Simulation summary

Task: estimate the DFT-r2SCAN result for Zr2V2SnGe (Imma).
Answer: unit cell volume 438.3 Å³ and number of formula units Z 4

Task: estimate the DFT-PBEsol result for U2Co3Si (P6_3/mmc).
Answer: conventional cell volume (12 atoms) 163.4 Å³ and volume per atom 13.62 Å³

Task: estimate the r²SCAN+rVV10 result for CdBiAs (R3m).
Answer: unit-cell volume (hexagonal axes) 234.4 Å³ and number of atoms in the cell 9

Q: What does DFT-r2SCAN give for gamma-yttrium disilicate?
A: The cell volume is 283.8 Å³, the number of atoms in the cell is 22 and the volume per atom is 12.90 Å³.